First-principles data

| crystal | space group | method | result |
|---|---|---|---|
| intermetallic CsRbLiBi | P2_1/m, No. 11 | DFT-PBEsol | cell volume 334.1 Å³; number of formula units Z 2 |
| CaZn2GaAl | I-4m2 | hybrid DFT (HSE06) | volume of the conventional unit cell (10 atoms) 192.8 Å³; volume per atom 19.29 Å³ |
| SiO2 | C2/c, No. 15 | DFT-PBE | volume of the conventional unit cell 496.8 Å³; number of formula units Z 12 |
| VSn3O8 (vanadium tin oxide) | Immm, No. 71 | DFT-PBEsol | unit cell volume (24 atoms) 277.7 Å³; volume per atom 11.57 Å³ |
| Y2CSe | R-3m, No. 166 | vdW-DF3-opt1 | unit-cell volume (hexagonal axes, 12 atoms) 235.6 Å³; volume per atom 19.64 Å³ |
| intermetallic HfSn3 | Pm-3m, No. 221 | DFT (r2SCAN) | volume of the conventional unit cell 95.24 Å³; number of formula units Z 1 |
| ScNaSe2 (scandium sodium selenide) | R3m, No. 160 | DFT (r2SCAN) | unit-cell volume (hexagonal axes) 306.9 Å³; number of atoms in the cell 12; volume per atom 25.57 Å³ |
| monoclinic Ti2La2O7 | - | DFT-PBEsol | unit-cell volume (Z = 4) 549.2 Å³; volume per atom 12.48 Å³ |
| K2TlGaTe4 (potassium thallium gallium telluride) | I-42m, No. 121 | r2SCAN+rVV10 | unit cell volume (Z = 2) 528.6 Å³ |
| Pd4NiAgSn2 | Pmmm | HISS | unit cell volume (8 atoms) 125.8 Å³ |
| Os4Al | I4/m | DFT (r2SCAN) | unit cell volume (Z = 2) 140.2 Å³ |
| intermetallic RuCoAl | Cmcm, No. 63 | DFT (LDA) | unit cell volume 146.1 Å³; number of atoms in the cell 12 |
| GaInAl2TeSe3 | Cm, No. 8 | MACE-MPA-0+D3(BJ) (machine-learned potential) | unit cell volume (16 atoms) 434.3 Å³; volume per atom 27.15 Å³ |
| InGa3Al3N7 | R3m | PET-OMAD-S (machine-learned potential) | volume of the conventional unit cell (hexagonal axes, 42 atoms) 485.2 Å³ |
| intermetallic Au5Al | P4/mmm, No. 123 | LAK | volume of the conventional unit cell 110.2 Å³; number of formula units Z 1 |
| LaIn2AuO6 (lanthanum indium gold oxide) | P-1, No. 2 | MACE-MPA-0 (machine-learned potential) | cell volume 143.4 Å³; number of formula units Z 1 |
| Sc4Bi3Te (scandium bismuth telluride) | Cmmm, No. 65 | DFT-PBEsol | conventional cell volume (Z = 2) 411.6 Å³; volume per atom 25.72 Å³ |
| intermetallic Ag8In | I4/mmm, No. 139 | PET-OMat-S (machine-learned potential) | volume of the conventional unit cell (Z = 2) 329.6 Å³ |
| Ca2La4Pd5Pt | I4/mmm | HISS | cell volume (Z = 2) 582.9 Å³; volume per atom 24.29 Å³ |
| S | P3_121, No. 152 | PBE+D3(BJ) | volume of the unit cell (3 atoms) 71.36 Å³; volume per atom 23.79 Å³ |
| Al2In4NSb3As2 | Pm, No. 6 | PET-OMat-S (machine-learned potential) | cell volume V 334.4 Å³; number of formula units Z 1 |
| Sb3TeSe3 | I-43m, No. 217 | r2SCAN+rVV10 | unit cell volume (Z = 8) 1635 Å³ |
| SnCs2SbF | R3m, No. 160 | r2SCAN+rVV10 | unit cell volume (hexagonal axes) 524.5 Å³; number of atoms in the cell 15; volume per atom 34.97 Å³ |
| Sr4CaO5 (strontium calcium oxide) | I4/m, No. 87 | DFT (r2SCAN) | volume of the conventional unit cell 332.1 Å³; number of formula units Z 2; volume per atom 16.60 Å³ |
| Cu2InAlO4 | P-3m1 | SevenNet-l3i5 (machine-learned potential) | unit cell volume 97.20 Å³; number of atoms in the cell 8 |
| half-Heusler ScNiSb | F-43m | PET-OMAD-S (machine-learned potential) | unit cell volume (12 atoms) 219.9 Å³ |
| MgCdSn8Te10 (magnesium cadmium tin telluride) | P4/m, No. 83 | PET-MAD-S 1.6 (machine-learned potential) | unit cell volume (20 atoms) 630.0 Å³ |
| gamma-Ge3N4 | Fd-3m, No. 227 | DFT (r2SCAN) | volume of the unit cell 554.5 Å³; number of atoms in the cell 56 |
| HfTi3Si4 (hafnium titanium silicide) | Pmmm, No. 47 | DFT (r2SCAN) | unit-cell volume (8 atoms) 121.3 Å³ |
| Ni3Zn2Sn2 | C2/m | DFT (LDA) | volume of the conventional unit cell (14 atoms) 214.0 Å³ |
| orthorhombic LaGaO3 | Pnma | hybrid DFT (HSE06) | unit-cell volume 236.4 Å³; number of atoms in the cell 20; volume per atom 11.82 Å³ |
| NbVO5 (niobium vanadium oxide) | Pnma, No. 62 | DFT (r2SCAN) | volume of the unit cell 462.0 Å³; number of formula units Z 4 |